First-principles data

derived from HSE06, and from the study of self-trapping (r2SCAN+rVV10, with the carrier's self-interaction removed), with any spin-orbit correction run on KSiH3S (P21/c) finished: calculated conduction band minimum relative to the small hole polaron level, with any spin-orbit correction to E_g = 3.88 eV
derived from HSE06, and from the study of self-trapping (r2SCAN, with the carrier's self-interaction removed), with any spin-orbit correction run on HfSn3F12 (P-1) finished: calculated conduction band minimum relative to the small hole polaron level, with any spin-orbit correction to E_g = 1.77 eV
derived from HSE06, and from the study of self-trapping (r2SCAN+rVV10, with the carrier's self-interaction removed), with any spin-orbit correction run on Na2HI (P4/nmm, no. 129) finished: calculated conduction band minimum relative to the small hole polaron level, with any spin-orbit correction to E_g = 0.69 eV